Cs2SnI2Cl2 (space group Fmm2) | the study of doping limits (r2SCAN+rVV10, against HSE06's band edges) | p-type dopability limit above the valence band edge -0.22 eV | n-type pinning energy below the CBM 1.01 eV
barium silver scandium telluride BaAgScTe3 (space group Pnma) | the study of doping limits (r2SCAN+rVV10, against HSE06's band edges) | p-type dopability limit above the valence band edge -0.57 eV | n-type pinning energy below the CBM 0.19 eV